DFT results

With r²SCAN+U+rVV10, we obtain for CsTlNiBr$_4$ (P2$_1$/m) an energy above the convex hull of 63 meV atom⁻¹, a D$_{calc}$ of 5.11 g/cm3 and a ΔE$_f$ with SOC of -1.089 eV atom⁻¹.

Calculations on Cs$_2$Ga$_6$Ge$_3$S$_{14}$ (P-3m1) with r²SCAN+rVV10 yield an energy above the convex hull of 0.0 meV atom⁻¹, a cohesive energy per atom of 3.87 eV atom⁻¹ and a D$_{calc}$ of 3.66 g/cm3.

Calculations on RbHg2GaF8 (P-1) with r2SCAN yield an energy above the convex hull of 57 meV atom⁻¹, a cohesive energy per atom of 3.22 eV atom⁻¹, a D$_{calc}$ of 6.62 g/cm3 and a ΔE$_f$ with SOC of -2.252 eV atom⁻¹.

Calculations on RbLiOsO$_4$ (I-4) with r2SCAN yield an energy above the convex hull of 114 meV atom⁻¹, a cohesive energy per atom of 4.61 eV atom⁻¹, a D$_{calc}$ of 4.32 g/cm3 and a ΔE$_f$ with SOC of -1.499 eV atom⁻¹.

With r²SCAN+rVV10, we obtain for Rb$_2$SbBr$_5$ (I4mm) an energy above the convex hull of 27 meV atom⁻¹, a cohesive energy per atom of 2.83 eV atom⁻¹, a D$_{calc}$ of 3.96 g/cm3 and a ΔE$_f$ with SOC of -1.346 eV atom⁻¹.

Calculations on K$_2$SrBe$_2$F$_8$ (R-3m) with r2SCAN yield an energy above the convex hull of 0.0 meV atom⁻¹, a cohesive energy per atom of 5.00 eV atom⁻¹ and a D$_{calc}$ of 3.28 g/cm3.

Calculations on FeRu2(CO)6Cl6·8H2O (P-1) with r²SCAN+U+rVV10 yield an energy above the convex hull of 20 meV atom⁻¹ and a D$_{calc}$ of 2.30 g/cm3.

Calculations on MnPd$_2$O$_6$ (P-31m) with r²SCAN+rVV10 yield an energy above the convex hull of 70 meV atom⁻¹, a cohesive energy per atom of 4.23 eV atom⁻¹ and a D$_{calc}$ of 6.13 g/cm3.